We ran the learned potential PET-MAD, at its own relaxed structure and not DFT's on Ti5Si2S [Pnma] and found that its volume after relaxation with a machine learning potential is 15.17 Å³ per atom, its ML-potential energy of formation for structures optimised with the same potential is -0.989 eV per atom and its ML-potential decomposition energy (negative if stable, all structures relaxed with the same potential) is -2 meV per atom.